Calculated properties

According to r2SCAN meta-GGA, CrN2Ti (P4/mmm, No. 123) (remark: other calculations of this phase find no net moment) has a magnetic moment of 2.57 μB/formula unit.
At the mTASK level, AgTi2 (Cmmm, No. 65) (remark: another spin order may be lower) shows a total magnetic moment of 4.05 μB per formula unit.
At the r2SCAN meta-GGA level, Be3Cu4Ni5 (P4/mmm, No. 123) shows a magnetic moment of 0.00 μB per formula unit.
At the SCAN level, Al2CoNi (Fm-3m, No. 225) shows a magnetic moment of 1.29 μB per formula unit.